| Crystal | Space group | Functional | Remark | Formation energy per atom [eV per atom] |
|---|---|---|---|---|
| Al2Co3Sc | P4/mmm | r²SCAN | - | -0.4 |
| AlHf6P2 | C2/c | r2SCAN+rVV10 | - | -0.9 |
| GePt3Si2Ti3 | Imm2 | LAK | doubtful: it includes the strain energy of another functional's geometry | -1.0 |
| I8In2KTl | I-4m2 | r2SCAN+rVV10 | - | -0.8 |
| C5H5BrN2 | P2_1/c | r2SCAN+rVV10 | - | 0.0 |
| FeO6RbTe | P312 | r2SCAN+U | - | -1.3 |
| CsLiTe2Zn | I-4m2 | r2SCAN+D3(BJ) | - | -1.1 |
| CrMo2O6V | R3 | r2SCAN+U | - | -2.2 |
| Pb4Pd3Pt | Pm | r2SCAN+SOC | doubtful: it includes the strain energy of another functional's geometry | -0.2 |
| Ga5U3 | Cmcm | r²SCAN | - | -0.3 |
| ordered InSn0.5Ge0.5Te2 | P2/m | r2SCAN+rVV10 | - | -0.3 |
| Au2InMg3 | P4/mmm | DFT-LDA | - | -0.5 |
| B2O6SrZr | R-3 | HSE | - | -3.1 |
| Ga4NP2Bi | R3m | SevenNet-l3i5 (machine-learned potential) | doubtful: it relaxed to a cell whose proportions differ from the given one's by over 8% | -0.1 |
| antimony oxysulfide | C2/m | rev-vdW-DF2 | - | -0.8 |
| Br2CoCrTe2 | P-1 | r2SCAN+rVV10 | doubtful: it includes the strain energy of another functional's geometry | -0.6 |